First-principles data

Compound  Space group  Functional  Result
WReS2Te2  Pm  PBE+D3(BJ)  total magnetic moment per formula unit 0.11 μB
Ag3BaFS2  P-6m2  r2SCAN meta-GGA  total magnetic moment 0.00 μB/formula unit